Calculations on Ga3Mn4V (space group No. 123) with r²SCAN yield a R(450 nm) of 49 %, a R(550 nm) of 50 %, a R(633 nm) of 55 % and a R(650 nm) of 56 %.

Calculations on Zn8Ca (space group No. 139) with r²SCAN yield a R(450 nm) of 78 %, a R(550 nm) of 80 %, a R(633 nm) of 83 % and a R(650 nm) of 83 %.

With r2SCAN+rVV10, we obtain for Sr2PtSbN (space group P4/mmm) a R(450 nm) of 47 %, a R(550 nm) of 49 %, a R(633 nm) of 46 % and a R(650 nm) of 46 %.

With r²SCAN, we obtain for SnInPd4Sc2 (space group No. 166) a R(450 nm) of 34 %, a R(550 nm) of 35 %, a R(633 nm) of 55 % and a R(650 nm) of 59 %.

With r²SCAN, we obtain for Ag3Ti4 (space group No. 139) a R(450 nm) of 64 %, a R(550 nm) of 62 %, a R(633 nm) of 61 % and a R(650 nm) of 62 %.

Calculations on AlGa2AgBa (space group No. 119) with r²SCAN yield a R(450 nm) of 56 %, a R(550 nm) of 57 %, a R(633 nm) of 50 % and a R(650 nm) of 49 %.

Calculations on Au2AgY (space group No. 59) with r²SCAN yield a R(450 nm) of 54 %, a R(550 nm) of 64 %, a R(633 nm) of 69 % and a R(650 nm) of 70 %.

With r²SCAN, we obtain for Cu3NiSr2Si2 (space group No. 156) a R(450 nm) of 42 %, a R(550 nm) of 50 %, a R(633 nm) of 55 % and a R(650 nm) of 56 %.

With r2SCAN+rVV10, we obtain for germanium phosphide (space group No. 164) a R(450 nm) of 53 %, a R(550 nm) of 52 %, a R(633 nm) of 55 % and a R(650 nm) of 56 %.

With r²SCAN, we obtain for IrSc3Y3Si2 (space group No. 189) a R(450 nm) of 42 %, a R(550 nm) of 43 %, a R(633 nm) of 46 % and a R(650 nm) of 47 %.

With r²SCAN, we obtain for Y6Ge2PS3 (space group No. 12) a R(450 nm) of 31 %, a R(550 nm) of 32 %, a R(633 nm) of 35 % and a R(650 nm) of 35 %.

Calculations on Sr2PdCuN (space group P4/mmm) with r²SCAN yield a R(450 nm) of 50 %, a R(550 nm) of 46 %, a R(633 nm) of 43 % and a R(650 nm) of 43 %.

Calculations on CeTiGe (space group P4/nmm) with r²SCAN yield a R(450 nm) of 47 %, a R(550 nm) of 46 %, a R(633 nm) of 49 % and a R(650 nm) of 48 %.

With r²SCAN, we obtain for Ca2Au5Ge2 (space group P4/mmm) a R(450 nm) of 63 %, a R(550 nm) of 58 %, a R(633 nm) of 58 % and a R(650 nm) of 60 %.

With r²SCAN, we obtain for Pt5B2 (space group No. 15) a R(450 nm) of 43 %, a R(550 nm) of 51 %, a R(633 nm) of 54 % and a R(650 nm) of 55 %.

Calculations on Rh2Nb6Ta (space group No. 12) with r²SCAN yield a R(450 nm) of 59 %, a R(550 nm) of 68 %, a R(633 nm) of 71 % and a R(650 nm) of 71 %.

With r2SCAN+rVV10, we obtain for La2Sr4Sb3O2 (space group No. 139) a R(450 nm) of 33 %, a R(550 nm) of 32 %, a R(633 nm) of 28 % and a R(650 nm) of 28 %.

Calculations on GaRuNiV (space group No. 119) with r²SCAN yield a R(450 nm) of 60 %, a R(550 nm) of 62 %, a R(633 nm) of 60 % and a R(650 nm) of 59 %.

Calculations on AlIrNiTa (space group No. 216) with r²SCAN yield a R(450 nm) of 39 %, a R(550 nm) of 49 %, a R(633 nm) of 53 % and a R(650 nm) of 52 %.

Calculations on AgLaSi (space group No. 71) with r²SCAN yield a R(450 nm) of 41 %, a R(550 nm) of 49 %, a R(633 nm) of 46 % and a R(650 nm) of 46 %.

With r²SCAN, we obtain for Y4CTeSe2 (space group No. 10) a R(450 nm) of 22 %, a R(550 nm) of 30 %, a R(633 nm) of 25 % and a R(650 nm) of 25 %.

Calculations on MgSc2S3 (space group Pnma) with r²SCAN yield a R(450 nm) of 4 %, a R(550 nm) of 29 %, a R(633 nm) of 53 % and a R(650 nm) of 56 %.

With r²SCAN, we obtain for Ga8Yb3 (space group No. 71) a R(450 nm) of 54 %, a R(550 nm) of 56 %, a R(633 nm) of 51 % and a R(650 nm) of 50 %.

Calculations on TiCoSi (space group P-62m) with r²SCAN yield a R(450 nm) of 54 %, a R(550 nm) of 56 %, a R(633 nm) of 56 % and a R(650 nm) of 56 %.

Calculations on Ta3Nb4Mo (space group P4/mmm) with r²SCAN yield a R(450 nm) of 54 %, a R(550 nm) of 53 %, a R(633 nm) of 54 % and a R(650 nm) of 54 %.

Calculations on ordered Y3CSe0.5S1.5 (space group No. 12) with r²SCAN yield a R(450 nm) of 24 %, a R(550 nm) of 23 %, a R(633 nm) of 22 % and a R(650 nm) of 21 %.

With r²SCAN, we obtain for Zn5Ag4Hf (space group No. 123) a R(450 nm) of 48 %, a R(550 nm) of 61 %, a R(633 nm) of 80 % and a R(650 nm) of 82 %.

With r²SCAN, we obtain for Cd2Ho (space group No. 191) a R(450 nm) of 43 %, a R(550 nm) of 47 %, a R(633 nm) of 59 % and a R(650 nm) of 60 %.

With r²SCAN, we obtain for Co8Zn (space group I4/mmm) a R(450 nm) of 56 %, a R(550 nm) of 63 %, a R(633 nm) of 67 % and a R(650 nm) of 68 %.

Calculations on RuNi2La3 (space group No. 123) with r²SCAN yield a R(450 nm) of 52 %, a R(550 nm) of 54 %, a R(633 nm) of 56 % and a R(650 nm) of 56 %.